First-principles data

Within r2SCAN, TaIrSi (tantalum iridium silicide) (space group Pnma) is found to have an interband imaginary permittivity ε″ at 0.5 eV of 30, an interband imaginary permittivity ε″ at 0.75 eV of 22, an interband imaginary permittivity ε″ at 1 eV of 23, an interband imaginary permittivity ε″ at 1.25 eV of 25, an interband imaginary permittivity ε″ at 1.5 eV of 24 and an interband imaginary permittivity ε″ at 2 eV of 26. Within r2SCAN, Tb3Cu4Si4 (terbium copper silicide) (space group Immm) is found to have an interband imaginary permittivity ε″ at 0.5 eV of 35, an interband imaginary permittivity ε″ at 0.75 eV of 18, an interband imaginary permittivity ε″ at 1 eV of 16, an interband imaginary permittivity ε″ at 1.25 eV of 16, an interband imaginary permittivity ε″ at 1.5 eV of 19 and an interband imaginary permittivity ε″ at 2 eV of 18. Within r2SCAN, Sc4P3Te (space group P63/mmc) is found to have an interband imaginary permittivity ε″ at 0.5 eV of 6.0, an interband imaginary permittivity ε″ at 0.75 eV of 29, an interband imaginary permittivity ε″ at 1 eV of 21, an interband imaginary permittivity ε″ at 1.25 eV of 8.4, an interband imaginary permittivity ε″ at 1.5 eV of 7.9 and an interband imaginary permittivity ε″ at 2 eV of 9.3. the Ba-Mg-Zn compound Ba2MgZn2 (space group C2/c) was studied in r2SCAN, where its interband imaginary permittivity ε″ at 0.5 eV equals 77, its interband imaginary permittivity ε″ at 0.75 eV equals 53, its interband imaginary permittivity ε″ at 1 eV equals 35, its interband imaginary permittivity ε″ at 1.25 eV equals 28, its interband imaginary permittivity ε″ at 1.5 eV equals 20 and its interband imaginary permittivity ε″ at 2 eV equals 9.0. Ti2CoB2 (space group Cmmm) was studied in r2SCAN, where its interband imaginary permittivity ε″ at 0.5 eV equals 39, its interband imaginary permittivity ε″ at 0.75 eV equals 30, its interband imaginary permittivity ε″ at 1 eV equals 20, its interband imaginary permittivity ε″ at 1.25 eV equals 22, its interband imaginary permittivity ε″ at 1.5 eV equals 20 and its interband imaginary permittivity ε″ at 2 eV equals 18. Ca2CuAuP2 (calcium copper gold phosphide) (space group P-6m2) was studied in r2SCAN, where its interband imaginary permittivity ε″ at 3 eV equals 17 and its interband imaginary permittivity ε″ at 5 eV equals 7.3. Within r2SCAN, Sc3Zr3CuTe2 (space group P-62m) is found to have an interband imaginary permittivity ε″ at 3 eV of 12 and an interband imaginary permittivity ε″ at 5 eV of 11. Within r2SCAN, YSbS (space group I4/mmm) is found to have an interband imaginary permittivity ε″ at 3 eV of 8.2 and an interband imaginary permittivity ε″ at 5 eV of 9.4. Within r2SCAN, Rh4Pb5 (space group Fmmm) is found to have an interband imaginary permittivity ε″ at 3 eV of 17 and an interband imaginary permittivity ε″ at 5 eV of 8.8. ZrNb3In2C2 (space group P3m1) was studied in r2SCAN, where its interband imaginary permittivity ε″ at 3 eV equals 18 and its interband imaginary permittivity ε″ at 5 eV equals 14. La3Ag4Si4 (lanthanum silver silicide) (space group Immm) was studied in r2SCAN, where its interband imaginary permittivity ε″ at 3 eV equals 11 and its interband imaginary permittivity ε″ at 5 eV equals 8.2. La3Rh4Ga4 (space group C2/m) was studied in r2SCAN, where its interband imaginary permittivity ε″ at 0.5 eV equals 79, its interband imaginary permittivity ε″ at 0.75 eV equals 61, its interband imaginary permittivity ε″ at 1 eV equals 36, its interband imaginary permittivity ε″ at 1.25 eV equals 30, its interband imaginary permittivity ε″ at 1.5 eV equals 23 and its interband imaginary permittivity ε″ at 2 eV equals 16. Ca2Pd4GeSi3 (space group P-4m2) was studied in r2SCAN, where its interband imaginary permittivity ε″ at 0.5 eV equals 44, its interband imaginary permittivity ε″ at 0.75 eV equals 61, its interband imaginary permittivity ε″ at 1 eV equals 37, its interband imaginary permittivity ε″ at 1.25 eV equals 32, its interband imaginary permittivity ε″ at 1.5 eV equals 21 and its interband imaginary permittivity ε″ at 2 eV equals 9.5. Within r2SCAN, Zr4NSe5 (space group C2/m) is found to have an interband imaginary permittivity ε″ at 0.5 eV of 6.9, an interband imaginary permittivity ε″ at 0.75 eV of 3.6, an interband imaginary permittivity ε″ at 1 eV of 5.5, an interband imaginary permittivity ε″ at 1.25 eV of 7.9, an interband imaginary permittivity ε″ at 1.5 eV of 8.9 and an interband imaginary permittivity ε″ at 2 eV of 16. Within r2SCAN, ScHfC (scandium hafnium carbide) (space group Pmmn) is found to have an interband imaginary permittivity ε″ at 0.5 eV of 9.9, an interband imaginary permittivity ε″ at 0.75 eV of 18, an interband imaginary permittivity ε″ at 1 eV of 26, an interband imaginary permittivity ε″ at 1.25 eV of 22, an interband imaginary permittivity ε″ at 1.5 eV of 19 and an interband imaginary permittivity ε″ at 2 eV of 11. Within r2SCAN, the La-Pd-Ga compound La2Pd6Ga (space group P-3m1) is found to have an interband imaginary permittivity ε″ at 0.5 eV of 45, an interband imaginary permittivity ε″ at 0.75 eV of 23, an interband imaginary permittivity ε″ at 1 eV of 19, an interband imaginary permittivity ε″ at 1.25 eV of 17, an interband imaginary permittivity ε″ at 1.5 eV of 19 and an interband imaginary permittivity ε″ at 2 eV of 21. the La-Pt-Al compound La6Pt13Al4 (space group Im-3m) was studied in r2SCAN, where its interband imaginary permittivity ε″ at 0.5 eV equals 40, its interband imaginary permittivity ε″ at 0.75 eV equals 42, its interband imaginary permittivity ε″ at 1 eV equals 56, its interband imaginary permittivity ε″ at 1.25 eV equals 49, its interband imaginary permittivity ε″ at 1.5 eV equals 33 and its interband imaginary permittivity ε″ at 2 eV equals 18. Within r²SCAN+rVV10, In2S (indium sulfide) (space group P31m) is found to have an interband imaginary permittivity ε″ at 0.5 eV of 41, an interband imaginary permittivity ε″ at 0.75 eV of 50, an interband imaginary permittivity ε″ at 1 eV of 38, an interband imaginary permittivity ε″ at 1.25 eV of 34, an interband imaginary permittivity ε″ at 1.5 eV of 26 and an interband imaginary permittivity ε″ at 2 eV of 24. Ni2Ta9S6 (nickel tantalum sulfide) (space group P-62m) was studied in r2SCAN, where its interband imaginary permittivity ε″ at 3 eV equals 12 and its interband imaginary permittivity ε″ at 5 eV equals 9.9. the Sc-Ag-Sn compound ScAgSn (space group P63mc) was studied in r2SCAN, where its interband imaginary permittivity ε″ at 3 eV equals 14 and its interband imaginary permittivity ε″ at 5 eV equals 7.1. Zr6NiAs2 (zirconium nickel arsenide) (space group P-62m) was studied in r2SCAN, where its interband imaginary permittivity ε″ at 3 eV equals 14 and its interband imaginary permittivity ε″ at 5 eV equals 11. the Sc-Nb-Al compound ScNbAl4 (space group F-43m) was studied in r2SCAN, where its interband imaginary permittivity ε″ at 3 eV equals 20 and its interband imaginary permittivity ε″ at 5 eV equals 12. the Mg-Ti-Pd-Ga compound MgTiPd2Ga2 (space group P-3m1) was studied in r2SCAN, where its interband imaginary permittivity ε″ at 3 eV equals 14 and its interband imaginary permittivity ε″ at 5 eV equals 7.1. Within r2SCAN, the In-Ga-Al compound In2Ga8Al (space group P4/mmm) is found to have an interband imaginary permittivity ε″ at 3 eV of 7.8 and an interband imaginary permittivity ε″ at 5 eV of 2.0.